Simulation summary

formula  space group  case  functional  remark  result
AgPtF6  C2/c  -  r2SCAN  -  elastic constant (C11) 58.1 GPa; elastic constant (C12) 27.6 GPa; elastic constant (C13) 35.5 GPa; elastic constant (C22) 51.0 GPa; elastic constant (C23) 34.8 GPa; elastic constant (C33) 70.6 GPa
Ni4Pd  Cm  -  r²SCAN+rVV10  -  density 9.97 g/cm³; energy above competing phases 36 meV/atom; cohesive energy 4.79 eV/atom; states at Fermi level 1.16 per eV per atom
lithium manganese titanium oxide (Li2MnTiO4)  I-4m2  -  HSE06  -  computed band gap 1.4 eV
Al0.5In0.5P/GaP0.0625As0.9375 heterojunction, coherently strained to (001)-oriented AlAs0.75P0.25  -  -  HSE06+SOC  -  electron barrier from the first layer into the second -0.070 eV; hole barrier from the first layer into the second -0.736 eV; computed first layer's gap 2.213 eV; computed second layer's gap 1.406 eV
Hf3Ta3N  Fd-3m  -  r2SCAN  -  wavelength (dip in reflectance) 540 nm; reflectance (dip in reflectance) 49 %
Ti3CoPt2Si3  P3m1  -  MACE-MPA-0 (machine-learned potential)  -  shear modulus (Hill average) 24.23 GPa; Young's modulus (Hill average) 68.49 GPa; elastic constant C11 190.2 GPa; elastic constant C12 116.3 GPa; elastic constant C13 107.8 GPa; elastic constant C33 152.1 GPa
film of Mo3Ga(100) on Bi2Se3O10(100)  -  -  r²SCAN+rVV10  this method failed a lab check: work of separation  work of separation 2.74 J/m²
rubidium potassium copper phosphide (RbK2Cu3P2)  R-3m  +2.25% uniaxial strain along [11-20], other dimensions held  LDA  -  computed smallest direct gap 1.257 eV